Calculated properties

| formula | symmetry | case | method | BEEF-vdW error estimate for E_ads(O) [eV] |
|---|---|---|---|---|
| Sc6SiS5 | C2/m, monoclinic | (131)-oriented surface | the study of adsorption in BEEF-vdW (on RPBE's structures) | 0.30 |